Computed values

## Ag₂Au₄Ga (No. 65)
r2SCAN results
hull distance: 60 meV atom⁻¹
E_coh per atom: 3.24 eV/atom
total density of states (TDOS) at EF: 0.28 per eV per atom
Sommerfeld constant without mass enhancement: 4.55 mJ/(mol K²)
density: 13.93 g/cm³
spin-orbit-corrected formation energy per atom: -0.060 eV/atom